Simulation summary

With r2SCAN+rVV10, we obtain for AgSnH2F8 [P-1] a ΔE_hull of 57 meV atom⁻¹, an E_coh of 3.50 eV atom⁻¹, a D_calc of 4.42 g/cc and a formation energy E_f calculated with spin–orbit coupling (SOC) of -1.966 eV atom⁻¹.
With optB88-vdW, we obtain for V(Pb)[0] (site 2 of 2) in LiFePb2O6 [R3] (40-atom cell) an electronic density of states near the Fermi level (within about 0.4 eV) of 0.227 states/eV per atom, a spin polarisation of the electronic states near the Fermi level of -86.30 %, a total magnetic moment per cell of 8.03 μ_B and a maximum local spin moment of 1.734 μ_B.